## Sc3GeSe2 in Immm
r2SCAN-L results
unit-cell volume: 247.3 Å³
number of atoms in the cell: 12

## Y4SiPTe2 in No. 10
r2SCAN+rVV10 results
conventional cell volume: 211.5 Å³
number of atoms in the cell: 8

## Tl2Zn3S4 in Ibam
r²SCAN results
cell volume V: 827.3 Å³
number of atoms in the cell: 36
volume per atom: 22.98 Å³

## ZrN in P63/mmc
rev-vdW-DF2 results
cell volume (4 atoms): 50.64 Å³

## Zr3S2Se2Te2 in No. 12
HSE06+D3(BJ) results
cell volume V: 447.0 Å³
number of formula units Z: 2

## Al2GaAgIr2Ti3 in No. 38
SevenNet-l3i5 (machine-learned potential) results
cell volume (Z = 2): 284.9 Å³

## Pd3Pt3Cu2 in Immm
EAM (force field) results
cell volume V (16 atoms): 222.1 Å³
volume per atom: 13.88 Å³

## K3MoO4(OH) in Cc
r²SCAN results
unit cell volume: 667.6 Å³
number of atoms in the cell: 40
volume per atom: 16.69 Å³

## Mg(OH)2·H2O in No. 4
r2SCAN+rVV10 results
unit cell volume: 113.6 Å³
number of atoms in the cell: 16
volume per atom: 7.100 Å³

## IrV2WO8 in No. 44
MACE-MPA-0 (machine-learned potential) results
remark: doubtful: it relaxed to a cell whose proportions differ from the given one's by over 8%
unit-cell volume: 267.6 Å³
number of atoms in the cell: 24

## NaYO2 (sodium yttrium oxide) in No. 141
LAK results
conventional cell volume (16 atoms): 220.3 Å³

## NbRbCl3 in No. 194
r2SCAN+rVV10 results
unit cell volume: 257.2 Å³
number of atoms in the cell: 10
volume per atom: 25.72 Å³

## Be4ZrN4 in P4/nbm
r²SCAN results
unit-cell volume (18 atoms): 148.1 Å³

## Fe2BiScO6 in No. 12
GGA-PBEsol results
cell volume: 208.5 Å³
number of atoms in the cell: 20

## Mg3Pd4Sb in R-3m
r²SCAN results
unit cell volume (hexagonal axes): 392.9 Å³
number of atoms in the cell: 24

## TiSnSb in Fddd
r²SCAN results
conventional cell volume (Z = 16): 1047 Å³

## GaAlCu4Au2Mg8 in No. 10
HSE results
conventional cell volume: 272.2 Å³
number of formula units Z: 1
volume per atom: 17.01 Å³

## Al6InP2Sb5 in No. 160
MACE-MPA-0 (machine-learned potential) results
unit cell volume (hexagonal axes, Z = 3): 1163 Å³
volume per atom: 27.70 Å³

## CaCu4In2Sn in R-3m
GGA-PBEsol results
conventional cell volume (hexagonal axes): 453.9 Å³
number of formula units Z: 3

## AlRuVO5 in P21/c
r2SCAN+U results
cell volume (64 atoms): 619.5 Å³

## AuOCl (gold oxychloride) in No. 2
HSE06+D3(BJ) results
unit cell volume: 108.9 Å³
number of atoms in the cell: 6

## BiAlRbH in No. 160
PET-OMAD-S (machine-learned potential) results
unit cell volume (hexagonal axes): 339.3 Å³
number of atoms in the cell: 12

## ordered Sr3Sn0.5Ge0.5O in No. 44
GGA-PBEsol results
cell volume V (20 atoms): 517.2 Å³
volume per atom: 25.86 Å³

## CuTiB in No. 63
PET-OMAD-S (machine-learned potential) results
volume of the unit cell: 127.6 Å³
number of atoms in the cell: 12

## SrPt2As2 in P4/nmm
SevenNet-l3i5 (machine-learned potential) results
cell volume: 205.4 Å³
number of atoms in the cell: 10
volume per atom: 20.54 Å³

## AlNaGe in No. 129
GGA-PBE results
unit cell volume (Z = 2): 130.8 Å³

## Si4C in No. 74
PET-MAD-S 1.6 (machine-learned potential) results
cell volume V (20 atoms): 328.3 Å³
volume per atom: 16.41 Å³

## ordered Hf0.5Zr0.5O2 in No. 88
MACE-MPA-0 (machine-learned potential) results
unit cell volume: 277.0 Å³
number of atoms in the cell: 24

## NbTaS5 in No. 8
GGA-PBE results
unit cell volume (14 atoms): 405.1 Å³

## Y6GeTe3Se2 in No. 12
GGA-PBEsol results
volume of the unit cell: 621.0 Å³
number of atoms in the cell: 24

## CrGe (chromium monogermanide) in No. 191
PET-OMat-S (machine-learned potential) results
volume of the conventional unit cell (Z = 3): 90.44 Å³

## BaMg2P2O8 in P-3
SevenNet-0 (machine-learned potential) results
unit-cell volume (Z = 1): 205.1 Å³
volume per atom: 15.77 Å³